crystal & space group & method & result \\
\hline
monoclinic SnMgO$_2$ & Pm & rev-vdW-DF2 & cell volume V 61.72 Å³; number of formula units Z 1 \\
marcasite-type nickel diselenide & - & r²SCAN & volume of the unit cell (Z = 2) 112.0 Å³; volume per atom 18.66 Å³ \\
tetragonal Rh$_4$NbTa$_3$ & I4/mmm & HSE & unit cell volume 247.7 Å³; number of formula units Z 2; volume per atom 15.48 Å³ \\
orthorhombic Y$_5$C$_3$P & Cmcm & r²SCAN & unit cell volume (Z = 16) 2779 Å³ \\
monoclinic W$_3$Mo$_3$Nb$_4$Ta$_2$ & Cm & HSEsol & unit cell volume (Z = 2) 389.9 Å³ \\
tetragonal Ce$_4$BiN$_2$Te & P4mm, tetragonal & GGA-PBE & volume of the conventional unit cell (8 atoms) 201.5 Å³; volume per atom 25.19 Å³ \\
orthorhombic AlGaB$_2$P$_4$ & Amm2 & revM06 & conventional cell volume (16 atoms) 249.6 Å³ \\
orthorhombic Ga$_2$Mn$_3$CrHf$_6$N$_2$ & Imma & r²SCAN & cell volume V 859.6 Å³; number of formula units Z 4 \\
Nb2O5 & Pmmn & GGA-PBEsol & unit cell volume 194.6 Å³; number of formula units Z 2 \\
orthorhombic La$_2$GeS$_5$ & Pbam & SevenNet-l3i5 (machine-learned potential) & unit cell volume 350.3 Å³; number of formula units Z 2; volume per atom 21.90 Å³ \\
cubic LuKCs$_2$Cl$_6$ & Fm$\bar{3}$m & HSE & unit cell volume 1404 Å³; number of formula units Z 4 \\
monoclinic Bi$_3$Pd$_5$Sc$_2$ & Pm & r²SCAN+rVV10 & unit cell volume 1662 Å³; number of atoms in the cell 80; volume per atom 20.78 Å³ \\
cubic Li$_4$Cl$_3$Br & Pm$\bar{3}$m & r²SCAN+D3(BJ) & volume of the conventional unit cell 137.6 Å³; number of formula units Z 1 \\
Ta2P3 & P-6m2 & r²SCAN & unit cell volume 84.60 Å³; number of formula units Z 1 \\
hexagonal Al$_2$Cu$_4$HfCa & P$\bar{6}$m2 & HSE & cell volume 135.7 Å³; number of formula units Z 1; volume per atom 16.96 Å³ \\
ZrTi3Se8 & Cm & GFN1-xTB (tight binding) & volume of the conventional unit cell 474.7 Å³; number of atoms in the cell 24 \\
orthorhombic IrV & - & PET-OMat-S (machine-learned potential) & volume of the conventional unit cell (8 atoms) 110.7 Å³ \\
LiPrPtSn & P63mc & r²SCAN & cell volume V (8 atoms) 173.8 Å³ \\
tetragonal H$_4$NI & P4/nmm & vdW-DF2 & unit-cell volume (12 atoms) 176.1 Å³ \\
orthorhombic InMgBr$_3$ & Pnma & HSE & cell volume V 610.8 Å³; number of formula units Z 4; volume per atom 30.54 Å³ \\
tetragonal GaPtCo$_4$Fe$_4$ & P4/mmm & r²SCAN & cell volume 120.3 Å³; number of atoms in the cell 10; volume per atom 12.03 Å³ \\
monoclinic Nb$_3$AgO$_8$ & C2/c & MACE-MPA-0 (machine-learned potential) & volume of the conventional unit cell 629.3 Å³; number of atoms in the cell 48 \\
Cs3Bi2Br9 & P-3m1 & GGA-PBEsol & volume of the conventional unit cell 531.7 Å³; number of formula units Z 1 \\
Ag2ZnMn3O8 & R-3m & PBE+U & conventional cell volume (hexagonal axes) 497.7 Å³; number of formula units Z 3 \\